First-principles data

LDA predicts that MnI2 (space group C2/m) has a volume of the conventional unit cell of 185.3 Å³ and a number of formula units Z of 2.

PBEsol gives Y$_2$La$_3$Si$_2$O$_{12}$ (space group C2/m) a volume of the conventional unit cell (38 atoms) of 502.7 Å³.

rev-vdW-DF2 predicts that MoWO$_4$ (space group P$\bar{6}$m2) has a volume of the conventional unit cell of 69.17 Å³ and a number of formula units Z of 1.

PBE predicts that sodium hydride (NaH) (space group Fm$\bar{3}$m) has a volume of the conventional unit cell (8 atoms) of 113.0 Å³.

PBE predicts that GaTlSeTe (space group Fmmm) has a volume of the conventional unit cell of 963.5 Å³, a number of atoms in the cell of 32 and a volume per atom of 30.11 Å³.

r2SCAN gives LuNaTe$_2$ (space group R$\bar{3}$m) a volume of the conventional unit cell (hexagonal axes, 12 atoms) of 367.8 Å³.

PBE gives orthorhombic lithium selenogallate a volume of the conventional unit cell (16 atoms) of 386.1 Å³ and a volume per atom of 24.13 Å³.

r2SCAN predicts that La3P2Se (space group C2/m) has a volume of the conventional unit cell of 337.6 Å³ and a number of atoms in the cell of 12.